First-principles data

At the r2SCAN+U+rVV10 level, FeBrCl2 in C2/c shows a shear modulus of 7 GPa and a Young's modulus of 17 GPa. According to HSE06, Sc4GeTe4 in C2/m (remark: without scattering by electrons) has a lattice thermal conductivity along a at 300 K by the Boltzmann equation in HSE06 of 3.65 W/(m K), a lattice thermal conductivity along b at 300 K by the Boltzmann equation in HSE06 of 5.69 W/(m K), a lattice thermal conductivity along c at 300 K by the Boltzmann equation in HSE06 of 3.57 W/(m K), a mean lattice thermal conductivity with one isotope of each element at 300 K by the Boltzmann equation in HSE06 of 4.41 W/(m K) and a lattice thermal conductivity in its best direction at 300 K by the Boltzmann equation in HSE06 of 5.69 W/(m K). At the r2SCAN with HSE06 band edges level, N at the O position in ZnO (zinc oxide) in F-43m (remark: further charges may be stable) shows a zero phonon line (hole capture at charge -1) of 1.69 eV, a relaxation energy (hole capture at charge -1) of 0.38 eV, a mean phonon energy (hole capture at charge -1) of 44 meV, a lower bound on the Huang Rhys factor (hole capture at charge -1) of 8.7, a classical barrier to nonradiative capture (hole capture at charge -1) of 1.10 eV and an emission peak if radiative (hole capture at charge -1) of 1.30 eV. At the MS1 level, CaLu2O4 in Fd-3m (remark: doubtful) shows a hole mass (harmonic mean over directions) of 1.763 m_e. At the r2SCAN level, Er6Cu16Al7 in Fm-3m shows a vibrational free energy (50 K) of 31 meV/atom, a vibrational free energy (100 K) of 28 meV/atom, a vibrational free energy (200 K) of 9 meV/atom, a vibrational free energy (298 K) of -21 meV/atom, a vibrational free energy (600 K) of -154 meV/atom and a vibrational free energy (1000 K) of -390 meV/atom. At the TASK level, a neutral S interstitial in Mg2Cd3SSe4 in Cm (30 atoms/cell) shows a calculated widest gap near the Fermi level of 2.683 eV and a calculated gap between filled and empty levels of 2.683 eV. According to optB88-vdW, Hf at the Ca position in SrCa2Pt9 in C2/m (1/6 substitution) has a density of states within about 0.4 eV of the Fermi level of 0.610 states/eV per atom. According to PBEsol, Zr3CN in R-3 (remark: without LO-TO splitting) has a highest zone-center phonon of 574 cm⁻¹.